* TbCoSi (P4/nmm): r2SCAN imaginary part of the interband dielectric function at 0.5 eV 42, imaginary part of the interband dielectric function at 0.75 eV 35, imaginary part of the interband dielectric function at 1 eV 31, imaginary part of the interband dielectric function at 1.25 eV 22, imaginary part of the interband dielectric function at 1.5 eV 16, imaginary part of the interband dielectric function at 2 eV 16
* Y3MgPd4 (P4/mmm): r2SCAN imaginary part of the interband dielectric function at 0.5 eV 75, imaginary part of the interband dielectric function at 0.75 eV 44, imaginary part of the interband dielectric function at 1 eV 28, imaginary part of the interband dielectric function at 1.25 eV 22, imaginary part of the interband dielectric function at 1.5 eV 13, imaginary part of the interband dielectric function at 2 eV 5.6